DFT results

C11H8FN3O (Pc) / r²SCAN+rVV10 / electron effective mass m_e* along the b direction 4.0 mₑ / electron effective mass along c 7.5 mₑ